Simulation summary

When CrAs$_{2}$ (chromium diarsenide) in #58 is calculated with r2SCAN meta-GGA, the energy above hull (E$_{hull}$) is 0.0 meV/atom, the cohesion energy is 3.35 eV/atom, the density of states at the Fermi level is 0.05 per eV per atom, the γ$_{bare}$ is 0.33 mJ/(mol K²) and the ρ is 6.30 g/cm3. We ran r2SCAN meta-GGA on Sr2AgGa3Al4 in P-4m2 and found that its energy above hull (E$_{hull}$) is 21 meV/atom, its cohesion energy is 3.32 eV/atom, its density of states at the Fermi level is 0.24 per eV per atom, its γ$_{bare}$ is 5.7 mJ/(mol K²) and its ρ is 4.70 g/cm3. We ran r2SCAN meta-GGA on Zr$_{6}$MnFe in #38 and found that its energy above hull (E$_{hull}$) is 89 meV/atom, its cohesion energy is 5.23 eV/atom, its density of states at the Fermi level is 0.93 per eV per atom, its γ$_{bare}$ is 17.52 mJ/(mol K²) and its ρ is 6.61 g/cm3. We ran r2SCAN meta-GGA on RuCuZn$_{3}$ in #63 and found that its energy above hull (E$_{hull}$) is 88 meV/atom, its cohesion energy is 2.98 eV/atom, its density of states at the Fermi level is 0.37 per eV per atom, its γ$_{bare}$ is 4.40 mJ/(mol K²) and its ρ is 9.12 g/cm3. We ran r2SCAN meta-GGA on Pt$_{2}$InSn in #187 and found that its energy above hull (E$_{hull}$) is 1 meV/atom, its cohesion energy is 4.88 eV/atom, its density of states at the Fermi level is 0.34 per eV per atom, its γ$_{bare}$ is 3.20 mJ/(mol K²), its ρ is 12.77 g/cm3 and its formation energy E$_{f}$ calculated with spin–orbit coupling (SOC) is -0.590 eV/atom. When ThSc$_{4}$Mg$_{3}$ in #123 is calculated with r2SCAN meta-GGA, the energy above hull (E$_{hull}$) is 2 meV/atom, the cohesion energy is 3.43 eV/atom, the density of states at the Fermi level is 1.01 per eV per atom, the γ$_{bare}$ is 19.04 mJ/(mol K²), the ρ is 4.10 g/cm3 and the formation energy E$_{f}$ calculated with spin–orbit coupling (SOC) is -0.033 eV/atom. We ran r2SCAN meta-GGA on TiCrB$_{4}$ in #191 and found that its energy above hull (E$_{hull}$) is 14 meV/atom, its cohesion energy is 6.21 eV/atom, its density of states at the Fermi level is 0.29 per eV per atom, its γ$_{bare}$ is 4.02 mJ/(mol K²) and its ρ is 4.85 g/cm3. We ran r²SCAN+rVV10 on CrGeOS in #38 and found that its energy above hull (E$_{hull}$) is 459 meV/atom, its cohesion energy is 4.31 eV/atom, its density of states at the Fermi level is 0.51 per eV per atom, its γ$_{bare}$ is 4.84 mJ/(mol K²) and its ρ is 4.80 g/cm3. We ran r2SCAN meta-GGA on FePt$_{6}$Au in #123 and found that its energy above hull (E$_{hull}$) is 32 meV/atom, its cohesion energy is 5.42 eV/atom, its density of states at the Fermi level is 0.80 per eV per atom, its γ$_{bare}$ is 15.12 mJ/(mol K²), its ρ is 19.4 g/cm3 and its formation energy E$_{f}$ calculated with spin–orbit coupling (SOC) is -0.130 eV/atom. When RhAgSn4 in I4/mcm is calculated with r2SCAN meta-GGA, the energy above hull (E$_{hull}$) is 75 meV/atom, the cohesion energy is 3.69 eV/atom, the density of states at the Fermi level is 0.31 per eV per atom, the γ$_{bare}$ is 4.32 mJ/(mol K²), the ρ is 8.74 g/cm3 and the formation energy E$_{f}$ calculated with spin–orbit coupling (SOC) is -0.124 eV/atom. When U2NpHfN4 in P2/m is calculated with r2SCAN meta-GGA, the energy above hull (E$_{hull}$) is 20 meV/atom, the cohesion energy is 6.75 eV/atom, the density of states at the Fermi level is 0.64 per eV per atom, the γ$_{bare}$ is 12.00 mJ/(mol K²), the ρ is 14.14 g/cm3 and the formation energy E$_{f}$ calculated with spin–orbit coupling (SOC) is -1.671 eV/atom. We ran r2SCAN meta-GGA on Mg$_{6}$AgGa$_{3}$ in #11 and found that its energy above hull (E$_{hull}$) is 46 meV/atom, its cohesion energy is 2.29 eV/atom, its density of states at the Fermi level is 0.33 per eV per atom, its γ$_{bare}$ is 7.7 mJ/(mol K²) and its ρ is 4.03 g/cm3.